Crystal & Space group & System & Theory & Cleavage energy [J/m2] \\
\hline
SnSSe & C2/m & sheet, 3 layers & PBE+D3(BJ) & 0.35 \\